DFT results

optPBE-vdW run on Gd3O in P6322 (remark: another spin order may be lower) finished: magnetic moment = 22.65 μB/formula unit
r2SCAN run on Li2ZnS2 in No. 43 finished: magnetic moment = 0.00 μB/formula unit
r2SCAN run on KMn4Se8 in No. 166 (remark: the magnetic order is undecided) finished: magnetic moment = 13.0 μB/formula unit
r2SCAN+rVV10 run on L1₂-ordered Pt3Ag finished: magnetic moment = 0.00 μB/formula unit
r2SCAN+U run on Co2AsO3(AsO4) in No. 1 finished: magnetic moment = 0.00 μB/formula unit
PBEsol run on CrNiSe2 in No. 162 (remark: not the ground state) finished: magnetic moment = 2.82 μB/formula unit
r2SCAN+U run on hexavanadium tridecaoxide in No. 69 finished: magnetic moment = 0.00 μB/formula unit
r2SCAN run on HfHg in No. 141 finished: magnetic moment = 0.00 μB/formula unit
PBE run on Fe9In2GeC3 in No. 164 (remark: another spin order may be lower) finished: magnetic moment = 11.98 μB/formula unit
r2SCAN+U run on NiTiMoO6 in No. 8 finished: magnetic moment = 0.00 μB/formula unit
r2SCAN+rVV10 run on CaZnGa3 in No. 119 finished: magnetic moment = 0.00 μB/formula unit
r2SCAN run on TiNiH in No. 123 finished: magnetic moment = 1.27 μB/formula unit
r2SCAN run on MnFe3B2 in No. 43 finished: magnetic moment = 9.7 μB/formula unit
r2SCAN run on TaCoSb in No. 216 finished: magnetic moment = 0.00 μB/formula unit
r2SCAN+rVV10 run on Y2CuSe3Br in P3m1 finished: magnetic moment = 0.00 μB/formula unit
r2SCAN run on Bi13O20 in No. 197 (remark: the magnetic order is undecided) finished: magnetic moment = 1.00 μB/formula unit